Simulation summary

With GGA-PBE, we obtain for Ag3Rh (P-6m2, no. 187) (remark: doubtful) a DOS spin polarization near EF of -30.46 % and a largest on-site spin moment of 0.388 Bohr magnetons.